compound & space group & system & theory & c [Å] & calculated density [g/cm^3] & nearest-neighbor distance averaged over all atoms [Å] & shortest Mg–X distance (X in the first shell) [Å] & longest Mg–neighbour distance in the first coordination sphere [Å] & εzz (z normal to the (100) plane) [%] \\
\hline
MgAg2SnSe4 & I-42m & +0.5% biaxial strain in the (100) plane & hybrid DFT (HSE06) & 12.54 & 5.054 & 2.588 & 2.609 & 2.609 & -0.723 \\